{"compound": "Y₂CoZn", "space_group": "P4/mmm, tetragonal", "system": "neutral cobalt-on-zinc antisite defect (Co(Zn)), 32-atom host supercell, chemical potentials taken from the elemental phases", "method": "SOGGA", "remark": "doubtful: it includes the strain energy of another functional's geometry", "defect formation energy [eV]": 1.06}
{"compound": "kesterite Ag₂ZnGeS₄", "system": "neutral silver vacancy (V(Ag)), Ag-rich chemical potential, lattice site 2c, frac. coords. [0, 0.5, 0.25]", "method": "DFT (r2SCAN)", "defect formation energy [eV]": 1.00}
{"compound": "CoPtNi₆", "space_group": "P6̄m2, hexagonal", "system": "neutral platinum-on-nickel antisite defect (Pt(Ni)) (site 1 of 2), 24-atom host supercell, chemical potentials taken from the elemental phases", "method": "DFT (PBEsol)", "defect formation energy [eV]": 0.07}
{"compound": "Fe₃Co₈Ga₅", "space_group": "R3̄m, rhombohedral", "system": "neutral iron vacancy (V(Fe)) (site 1 of 2), 48-atom host supercell, chemical potentials taken from the elemental phases", "method": "DFT (PBEsol)", "defect formation energy [eV]": 2.12}
{"compound": "La₅Y₃Sb₈", "space_group": "R3̄m, rhombohedral", "system": "neutral lanthanum vacancy (V(La)) (site 3 of 3), 32-atom host supercell, chemical potentials taken from the elemental phases", "method": "DFT (PBEsol)", "defect formation energy [eV]": 5.58}
{"compound": "LaIrIn₅", "space_group": "P4/mmm, tetragonal", "system": "neutral indium vacancy (V(In)), under In-rich conditions, 4i site with fractional coordinates 0, 0.5, 0.31", "method": "DFT (r2SCAN)", "defect formation energy [eV]": 1.20}
{"compound": "SrAuP", "space_group": "I4̄m2, tetragonal", "system": "neutral phosphorus-on-gold antisite defect (P(Au)), 30-atom host supercell, chemical potentials taken from the elemental phases", "method": "SOGGA", "remark": "doubtful: it includes the strain energy of another functional's geometry", "defect formation energy [eV]": 0.56}
{"compound": "ZnGa₃Al₁₂", "space_group": "P4/mmm, tetragonal", "system": "neutral aluminum vacancy (V(Al)) (site 2 of 5), 32-atom host supercell, chemical potentials taken from the elemental phases", "method": "DFT (r2SCAN)", "remark": "doubtful", "defect formation energy [eV]": 0.11}
{"compound": "LuBi(BO₃)₂", "space_group": "R3̄, rhombohedral", "system": "neutral oxygen vacancy (V(O)), O-rich conditions", "method": "DFT (r2SCAN)", "defect formation energy [eV]": 5.84}
{"compound": "Y₃Au₂Al", "space_group": "P4/mmm, tetragonal", "system": "neutral aluminum vacancy (V(Al)), 24-atom host supercell, chemical potentials taken from the elemental phases", "method": "PET-OMAD-S (machine-learned potential)", "defect formation energy [eV]": 1.22}
{"compound": "L21 ScCu₂Ga", "system": "neutral gallium vacancy (V(Ga)), Ga-rich conditions", "method": "DFT (r2SCAN)", "remark": "ends as Cu on Ga's site beside a vacancy of Cu", "defect formation energy [eV]": 1.30}
{"compound": "lithium nitridoferrate(III) (Li₃FeN₂)", "space_group": "Ibam, orthorhombic", "system": "neutral lithium vacancy (V(Li)), Wyckoff position 8g (0, 0.24, 0.25), Li-rich limit", "method": "DFT (r2SCAN)", "defect formation energy [eV]": 1.67}